Calculated properties

PET-OMAD, quasi-harmonic to first order (on a structure that the potential relaxed and DFT didn't) run on HfTi2B4 (space group Immm, #71) finished: MLIP-predicted CLTE at T = 300 K, averaged over the three axes = 7.2 10⁻⁶/K, mean linear thermal expansion coefficient from 300 to 1000 K predicted by a machine-learning potential = 9.0 10⁻⁶/K, average Grüneisen parameter at 300 K from a machine-learning potential = 1.49, linear thermal expansion coefficient along the a axis at 300 K from a machine-learning potential = 5.0 10⁻⁶/K, linear thermal expansion coefficient along the b axis at 300 K from a machine-learned potential = 10.6 10⁻⁶/K, MLIP-predicted c-axis CTE at 300 K = 5.9 10⁻⁶/K
r²SCAN+rVV10 run on Ca3O2 (space group P-3m1, #164) finished: computed bandgap energy = 0.00 eV
DFT (PBEsol) run on Hg3PbF8 (space group Pm-3m, #221) finished: enthalpy of formation = -1.66 eV atom⁻¹
DFT (PBEsol) run on CsKNiF6 (space group F-43m, #216) finished: bulk modulus K = 20 GPa
DFT (r2SCAN) run on LaNi2Al3 (space group P6/mmm, #191) finished: ρ = 5.55 g/cm3, cohesive energy = 4.60 eV atom⁻¹, DOS at the Fermi level = 0.601 per eV per atom
DFT (r2SCAN) run on Gd2RuH6 (space group Fm-3m, #225) finished: enthalpy of formation = -0.58 eV atom⁻¹
hybrid DFT (HSE06) run on Mg(BF4)I (space group P42/mbc) finished: computed min. direct gap = 5.42 eV
DFT (r2SCAN) run on Th2Fe15Al2 (space group R-3m, #166) finished: magnetic moment = 1.90 Bohr magnetons per atom
DFT (r2SCAN) run on LaSbSe (space group P21/m, #11), ISPIN = 1 finished: ρ = 6.63 g/cm3, cohesive energy = 4.75 eV atom⁻¹, DOS at the Fermi level = 0.019 per eV per atom
DFT (r2SCAN) run on Re6BC2 (space group P63/mmc, #194) finished: bulk modulus K = 408 GPa
PBE+D3(BJ) run on ZnGeBr6 (space group R3, #146), isolated sheet, 5 monolayers finished: energy of cleavage = 0.21 J/m2
DFT (PBE) run on alpha-sodium molybdate finished: static k value = 6.6; vs measured: static permittivity = 4.1 (α, ceramic, at 13.394 GHz, sintered at 660 °C)
DFT (PBEsol) run on K2CdSnS4 (space group C2) finished: volume = 28.0 A^3/atom
r²SCAN+rVV10 run on HfTiN2Cl2 (space group P21/m) finished: volume = 15.9 A^3/atom
DFT (PBEsol) run on C54-titanium disilicide, pressure: 4 GPa finished: λe-ph = 0.258, electron mean free path at 300 K = 13.39 nm
rev-vdW-DF2 run on GeCrTe3 (space group R-3), sheet, 1 layer finished: energy of cleavage = 0.32 J/m2